[r²SCAN+rVV10] half-Heusler BiPdY, (100) slab: surface energy = 1.23 J/m²